DFT results

| Crystal | Space group | Case | Functional | Remark | Result |
|---|---|---|---|---|---|
| Rh4NiPtAl6 | C2/m | - | MACE-MPA-0 (machine-learned potential) | - | Hill-averaged shear modulus GH 73.70 GPa; Young's modulus E in the Hill approximation 196.0 GPa; Hill-averaged Poisson ratio 0.330; aggregate compressional wave velocity VP 5.847 km/s; isotropic aggregate VS 2.948 km/s; Debye temperature ΘD from the average sound velocity 413.3 K |
| Ge1 Ni6 Si1 | P4/mmm, #123 | P4/mmm-ordered, unlike-pair fraction 33% | mBEEF | doubtful: it includes the strain energy of another functional's geometry | ΔE relative to the Fm3̄m configuration -6.286 meV/atom |
| Au1 Ca3 In3 Sn2 | P6̄2m, #189 | - | r2SCAN | - | second-order elastic constant C11 91.6 GPa; second-order elastic constant C12 35.9 GPa; second-order elastic constant C13 27.8 GPa; second-order elastic constant C33 98.6 GPa; second-order elastic constant C44 37.4 GPa |
| N1 Sc3 Sn1 | Pm3̄m, #221 | - | RPA on RPBE's orbitals, for r2SCAN's lowest face | - | surface energy in the random phase approximation 1.33 J/m^2 |